Simulation summary

formula & symmetry & system & expt. & functional & remark & result \\
\hline
bixbyite Sc₂O₃ & - & Feᵢ & - & HSE06 & further charges may be stable & transition level ε(+4/+3) measured down from the CBM 5.34 eV; transition level ε(+3/+2) measured down from the CBM 3.95 eV \\
3C-SiC & F4̄3m, No. 216 & P(Si) & SiC (4H, P63mc): defect level below the conduction band 93 meV, or 0.093 eV (for P, 300 K, donor, cubic site) & r2SCAN with HSE06 band edges & further charges may be stable & transition level ε(+1/0) measured down from the CBM 0.04 eV \\
La₄Si₂O₇S₃ & I4₁/amd, No. 141 & V(La), Wyck. 16h, x/a = 0, y/b = 0.01, z/c = 0.34 & - & r2SCAN with HSE06 band edges & - & transition level ε(+2/+1) measured down from the CBM 3.60 eV; transition level ε(+1/−2) measured from the VBM 0.94 eV; transition level ε(+1/−2) measured down from the CBM 2.80 eV; transition level ε(−2/−3) measured from the VBM 1.24 eV; transition level ε(−2/−3) measured down from the CBM 2.51 eV \\
3C-AlN & - & Nᵢ & - & r2SCAN with HSE06 band edges & further charges may be stable & transition level ε(0/−1) measured down from the CBM 1.37 eV \\
Ba2SrTeO6 & R-3 & N on O's site & - & r2SCAN with HSE06 band edges & further charges may be stable & transition level ε(+3/+2) measured down from the CBM 5.11 eV \\
tetragonal SrSnO3 & I4/mcm & N on O's site, site 4a at 0 0 0.25 & - & r2SCAN with HSE06 band edges & - & transition level ε(0/−1) measured down from the CBM 1.16 eV \\
3R-WSe₂ & - & Wᵢ & - & DD-RSH-CAM & further charges may be stable & transition level ε(+3/+2) measured down from the CBM 1.44 eV; transition level ε(+2/+1) measured from the VBM 0.53 eV; transition level ε(+2/+1) measured down from the CBM 1.01 eV; transition level ε(+1/0) measured from the VBM 1.08 eV; transition level ε(+1/0) measured down from the CBM 0.47 eV \\
Li₇TaO₆ & R3, No. 146 & Ni(Li), Wyckoff position 9b at (0.02, 0.73, 0.56) & - & r2SCAN with HSE06 band edges & - & transition level ε(+3/+2) measured down from the CBM 5.84 eV; transition level ε(+2/+1) measured from the VBM 1.26 eV; transition level ε(+2/+1) measured down from the CBM 4.84 eV; transition level ε(+1/0) measured from the VBM 3.26 eV; transition level ε(+1/0) measured down from the CBM 2.83 eV \\